DFT results

According to r²SCAN, La3Pd13B2 (P6/mmm) has a plasma frequency of 3.04 eV, a vF,rms of 4.59 ×10⁵ m/s, a product of resistivity and mean free path of 25.4 ×10⁻¹⁶ Ω m², a minimum plasma frequency of 3.02 eV, a largest principal value of ωp of 3.08 eV and an electrical resistivity times electron mean free path (ρ·λ) for transport along the best axis of 25.1 ×10⁻¹⁶ Ω m².

According to r2SCAN with HSE06 band edges, Cl on O's site in YB3O6 (Ibam) (site 8j at 0.07 0.16 0) has a trap level Et − Ev (+1/-1) of 4.89 eV and a trap depth Ec − Et (+1/-1) of 2.04 eV.

At the r²SCAN level, Tl2PtU3O12 (R-3m) shows an electron density-of-states effective mass of 10 m₀, an effective density of states at the conduction band edge at 300 K of 8.2e+20 cm^-3, a splitting between the lowest and second-lowest conduction bands of 0.01 eV, a mh* of 1.6 m₀, a valence-band density-of-states effective mass of 1.7 m₀ and an effective DOS Nv (T = 300 K) of 5.4e+19 cm^-3.

According to GGA-PBEsol, LaYO3 (R-3) has a calculated minimum direct band gap of 4.364 eV.